Calculated properties

Q: What does r²SCAN with spin–orbit coupling give for electron carriers in half-Heusler YNiSb (remark: The undoped crystal's own electrons and holes change the coefficient by 10 μV/K or more up to 10¹⁹ per cm³ at 600 K and up to 10²⁰ at 900 K, and the second set's often at heavier doping and lower temperature too. Those values, of which some even have their sign reversed, hang on the gap, and on giving electrons and holes the same relaxation time. HSE06 gives these bands a gap of 0.39 eV)?
A: The highest power factor over relaxation time (300 K) is 23 ×10¹⁰ W/(m K² s), the highest power factor over relaxation time (600 K) is 58 ×10¹⁰ W/(m K² s) and the highest power factor over relaxation time (900 K) is 97 ×10¹⁰ W/(m K² s).

Q: What does r²SCAN give for ScTiN2 (space group R-3m)?
A: The volume is 10.3 Å³/atom.

Task: estimate the r²SCAN+rVV10 shifted to the HSE06 gap result for K5AgO2Se (space group P4/mmm).
Answer: refractive index at long wavelengths 1.77, electronic permittivity 3.13, refractive index at 589 nm 1.84, birefringence at long wavelengths 0.082, birefringence at 589 nm 0.103 and Abbe number 14

Task: estimate the r²SCAN result for AcAlWO₆ (space group P3̄1c).
Answer: field gradient Vzz (W) 2.90 ×10²¹ V/m², field gradient's asymmetry (W) 0.00, field gradient Vzz (O) 2.02 ×10²¹ V/m², field gradient's asymmetry (O) 0.31, quadrupole coupling size (O) 1.25 MHz and highest NQR line (O) 0.368 MHz

Task: estimate the r²SCAN result for Ag₂CuMgF₆ (space group P2₁/c).
Answer: hole mass (along b) 11 m_e and hole mass (along a) 16 m_e

Q: What does r²SCAN+rVV10 with HSE06 band edges give for the point defect S_{Si} in GeSiS₃ (space group P2₁/c) (at the defect's most favorable μ limit)?
A: The formation energy with Fermi level at valence band top (charge -4) is 11.32 eV.

Q: What does HSE06 give for scheelite-type strontium tungsten oxide?
A: The calculated least direct gap is 6.18 eV, the density is 6.27 g/cm³ and the energy above competing phases is -134 meV/atom.
Experimentally, it has a density of 6.354 g/cm³ (scheelite).

Q: What does r²SCAN give for Sr₂PdAl₆ (space group P3̄m1)?
A: The shear modulus is 25.0 GPa, the Young's modulus is 66.1 GPa, the Poisson ratio is 0.32, the density is 3.86 g/cm³, the hydrostatic bulk modulus is 60.6 GPa and the universal anisotropy index is 2.1.

Q: What does r²SCAN+rVV10 give for SrSe₂ (space group I4/mcm) (temp. 300 K)?
A: The lattice thermal conductivity is 3.3 W/(m K), the isotopically pure lattice thermal conductivity is 3.3 W/(m K), the lattice thermal conductivity in 100 nm grains is 2.6 W/(m K), the lattice thermal diffusivity is 2.2 mm²/s, the isochoric heat capacity is 1.46 MJ/(m³ K) and the heat capacity weighted anharmonic linewidth percent of frequency is 2.0.

Task: estimate the r²SCAN result for the (10-10) surface of SrAu5 (space group P6/mmm) (ending in half a plane of Au over SrAu).
Answer: work function 3.86 eV

Q: What does HSE06 give for Ba4N2HI (space group R-3m)?
A: The calculated band gap is 1.96 eV.

Task: estimate the r²SCAN result for Pt₅GaP (space group P4/mmm).
Answer: nearest neighbours (Pt–P) 2.43 Å and nearest neighbours (Pt–Ga) 2.77 Å